Computed values

At the r²SCAN+rVV10 level, 4H-SnS2 (P63mc, No. 186) shows a cell volume V (Z = 2) of 138.3 Å³ and a volume per atom of 23.05 Å³.
At the r²SCAN level, Mn1 N2 Ti1 (P4/nmm, No. 129) shows a cell volume V of 76.32 Å³ and a number of atoms in the cell of 8.
According to r²SCAN+D4, CaPtO3 (Cmcm) has a cell volume V of 226.6 Å³ and a number of formula units Z of 4.
According to r²SCAN+rVV10, Ag2 Br6 Na1 Y1 (R3, No. 146) has a cell volume V (hexagonal axes, Z = 3) of 857.4 Å³.
At the r²SCAN+rVV10 level, Ca1 I4 Li2 (Cmmm, No. 65) shows a cell volume V of 452.9 Å³, a number of atoms in the cell of 14 and a volume per atom of 32.35 Å³.
At the HSE level, CsRbH2Br4 (I422) shows a cell volume V of 547.0 Å³, a number of atoms in the cell of 16 and a volume per atom of 34.19 Å³.
At the OFR2 level, Al1 Cu1 Se2 (P3m1, No. 156) shows a cell volume V (4 atoms) of 86.14 Å³ and a volume per atom of 21.54 Å³.
According to r²SCAN+D3(BJ), Ga1 In1 Se1 Te1 (P-6m2, No. 187) has a cell volume V of 238.1 Å³ and a number of formula units Z of 2.
At the HSEsol level, orthorhombic GeS2 (Fdd2) (remark: it relaxed far from the starting structure) shows a cell volume V of 1976 Å³ and a number of atoms in the cell of 72.
According to r²SCAN+U, Ca2Cr2O7 (C2/m) has a cell volume V (Z = 2) of 319.0 Å³ and a volume per atom of 14.50 Å³.
At the GGA-PBE level, Heusler LuAu2In shows a cell volume V of 330.5 Å³, a number of atoms in the cell of 16 and a volume per atom of 20.66 Å³.
At the GGA-PBE level, Li1 Nb1 O3 (C2/m, No. 12) shows a cell volume V of 250.2 Å³, a number of atoms in the cell of 20 and a volume per atom of 12.51 Å³.